Computed values

- Al5C3N (space group P63/mmc), C vacancy, site 4f at 1/3 2/3 0.14, in the growth that favours it most: r2SCAN with HSE06 band edges formation energy at the VBM for charge state +2 -1.33 eV
- SnSi2Ge2C (space group Pm), 1/1 superlattice: r²SCAN average distance from Ge to the nearest atom 2.234 angstrom, average distance from Si to the nearest atom 2.177 angstrom
- Ta3SI7 (space group P3m1): r2SCAN+rVV10 main component V_zz of the EFG tensor at Ta -21.8 ×10²¹ V/m², quadrupole asymmetry parameter for tantalum 0.03, magnitude of the Ta quadrupole coupling constant 1674 MHz, highest zero-field quadrupole resonance frequency of the Ta nuclei 359 MHz, main component V_zz of the EFG tensor at S -1.77 ×10²¹ V/m², quadrupole asymmetry parameter for sulfur 0.00
- Ca4CoNi2C5 (space group C2/m): r²SCAN net spin moment 0.00 μ_B/atom
- HfPdCu (space group I4mm): HISS+SOC D(E) averaged from about 0.2 eV below to about 0.2 eV above E_F 0.276 states/eV per atom, avg. Fermi velocity v_F 6.652 10⁵ m/s
- ScCu2Au (space group I4/mmm): r²SCAN unscreened Drude plasma energy 5.25 eV, minimum principal-axis bare plasma energy ħω_p,min 4.03 eV, lowest plasmon frequency 12.77 eV, −ε′/ε″ (633 nm) 0.07, solar absorptance at zero transmittance 44 %, luminous transmittance T_lum for a 10 nm thin film 35 %
- TaNb2Co9 (space group R-3m): r²SCAN first-neighbor distance r(Co–Co) 2.43 angstrom, nearest-neighbour bond length d(Nb–Co) 2.55 angstrom, nearest-neighbour bond length d(Ta–Co) 2.57 angstrom
- Sc10As3P3 (space group P-62m): r²SCAN average QTAIM charge of Sc 1.33 e, average QTAIM charge of As -2.09 e, average QTAIM charge of P -2.16 e
- LaZrTe3 (space group C2/m): r2SCAN+rVV10 Te 5s-band center vs. E_F (occupied states) -11.36 eV, occupation n_5p per Te atom 4.4, Te 5p-band center vs. E_F (occupied states) -2.99 eV
- CsNaGe2H6 (space group Pm): LDA calculated min. direct gap 2.175 eV
- aluminium monotelluride (space group P63/mmc): AMSET without the carriers' screening of phonons (r2SCAN's bands fitted to HSE06's, with spin-orbit coupling) hole mobility at 300 K (AMSET) 214 cm2/V·s, maximum p-type power factor at 300 K from AMSET 5.3 μW/(cm K²), AMSET thermopower at 300 K for 10¹⁹ cm⁻³ hole doping 201 μV K⁻¹, p-type zT_max at 300 K for an assumed κ_lat 0.14, hole drift mobility along the second-best axis at T = 300 K from AMSET 89 cm2/V·s, intrinsic hole–polar-phonon scattering rate at 300 K 19.2 per ps
- Ca5ZnIn4 (space group P4/mmm): r²SCAN Drude plasma frequency 5.73 eV, r.m.s. Fermi speed 8.56 ×10⁵ m/s, interconnect figure of merit ρλ 13.3 ×10⁻¹⁶ Ω m², ω_p,min 5.23 eV, plasma frequency along the direction where it is highest 5.97 eV, resistivity–mean free path product along the best axis 12.6 ×10⁻¹⁶ Ω m²
- mercury(II) telluride (space group P3221): r2SCAN+rVV10 net spin moment 0.00 μ_B/atom
- amorphous C44B35Si21 at 2.629 g/cm³: r2SCAN+rVV10 (remark: a learned potential made the glass) Young modulus 294.348 GPa, avg. bond length 1.744 angstrom, per-atom formation energy 0.170 eV atom⁻¹, pressure P -3.052 GPa
- Cu3Mg2SbO6 (space group R-3c): r²SCAN lattice thermal conductivity along the most conductive direction at 300 K (BTE, r2SCAN) 17.67 W/m·K, increase in κ_L from natural abundance to isotopically pure at 300 K in r2SCAN 2.1 %
- In2GaNSb2 (space group P3m1): r2SCAN+SOC calculated band gap 0.00 eV
- Ca2SnGeN4 (space group Pmn21): r²SCAN (remark: signs depend on the cell's orientation) ionic contribution to the clamped EO tensor element r51 0.68 pm/V, ionic contribution to the clamped EO tensor element r33 -0.79 pm/V, ionic contribution to the clamped EO tensor element r23 -0.27 pm/V, ionic contribution to the clamped EO tensor element r42 0.08 pm/V, ionic contribution to the clamped EO tensor element r13 0.15 pm/V
- TiZnCd2In3 (space group C2/m): r2SCAN+rVV10 atomic volume 21.6 Å3/atom
- Cs2BiBr5 (space group Pnma): r2SCAN+rVV10 band center ε_4p − E_VBM of occupied Br states -1.11 eV
- SrLaSbTe (space group R3m), substitutional F impurity at the Te site (F_{Te}), growth conditions most conducive to defect formation: r2SCAN+rVV10 with HSE06 band edges formation energy at the VBM for charge state +1 0.38 eV, formation energy at the VBM for charge state 0 1.28 eV
- BiCu2O4 (space group I41/a): r²SCAN net spin moment 0.00 μ_B/atom
- CaPbCu4O6 (space group Pmm2), 1/1 superlattice: TM (remark: doubtful: it includes the strain energy of another functional's geometry) E_f -1.04 eV atom⁻¹
- MnSbO4 (space group Cmmm): r2SCAN+U+rVV10 shifted to the HSE06 gap refractive index n_a at 589 nm 2.09, refractive index n_b at 589 nm 1.97, refractive index for 589 nm light polarised parallel to the c-axis 2.24
- HoCuW2O8 (space group P2/c): r²SCAN single-crystal elastic constant C44 24.9 GPa, single-crystal elastic constant C55 33.2 GPa, single-crystal elastic constant C66 55.5 GPa, single-crystal elastic constant C15 -7.6 GPa, single-crystal elastic constant C25 35.7 GPa, single-crystal elastic constant C35 -0.9 GPa